formula; symmetry; theory; remark; net magnetic moment [μB per formula unit]
W4B2C3; R-3m; DFT (r2SCAN); -; 0.00
Nb3Mo2C; P4_132; DFT (r2SCAN); -; 0.00
CsCuO; I4/mmm; hybrid DFT (HSE06); -; 0.00
PtCo5Ni4; P3m1; TM; another spin order may be lower; 11.28
CdCl2-type cobalt chloride; R-3m; hybrid DFT (HSE06); in its own antiferromagnetic order; 0.00
Cs4MnAs2Cl12; R-3m; r2SCAN+U+rVV10; -; 0.00
YScTe2; R-3m; DFT (r2SCAN); -; 0.00
Ti2TaB6; R-3m; DFT (r2SCAN); -; 0.00
CoCu3; P4/mmm; DFT (r2SCAN); another spin order may be lower; 1.79
NaZn2InSn; P4/nmm; DFT (r2SCAN); -; 0.00
Nb4Co5As5; I-4; DFT (r2SCAN); -; 0.00
CaDy3CrMn3B16; Pm; DFT (r2SCAN); 4f moments left out; 0.00
Bi2Ge2S5; P-3m1; vdW-DF3-opt2; -; 0.00
Li4MgPd4Al; Cmmm; DFT (r2SCAN); -; 0.00
Co6AgCu; C2/m; hybrid DFT (HSE06); "doubtful: the cell isn't fully relaxed; another spin order may be lower"; 12.03
Ca10Sc2N7; P-3m1; DFT (r2SCAN); -; 0.00
Ti2Mn3PdCd2; Fmmm; DFT (r2SCAN); "doubtful; another spin order may be lower"; 7.03
aluminate sodalite Sr4Al6O12S; -; DFT (r2SCAN); -; 0.00
V2FeB2; P4/mbm; DFT (r2SCAN); -; 0.00
CoGeS; Pbca; DFT (r2SCAN); -; 0.00
Cs2Y2Ti3O10; P-1; r2SCAN+U+rVV10; -; 0.00
NpTe3; Cmcm; r2SCAN+rVV10; -; 0.00
WFePt2; P4/mmm; DFT (PBEsol); other calculations of this phase find no net moment; 3.30
HfZr2C3; C2/m; DFT (r2SCAN); -; 0.00
PrPtSi; P6_3/mmc; DFT (PBE); 4f moments left out; 0.00
K2MnSe2; Ibam; r2SCAN+rVV10; not the ground state; 5.0
ZrNi2Si3; I4/mmm; DFT (r2SCAN); -; 0.00
silica; I-4m2; PBE0; -; 0.00
KTiF4; Cmcm; DFT (r2SCAN); -; 0.00
C12H12NaO12Yb; C222_1; r2SCAN+rVV10; -; 1.00
Rb3I2; R32; rev-vdW-DF2; -; 0.00
rubidium aluminate; Fd-3m; DFT (r2SCAN); -; 0.00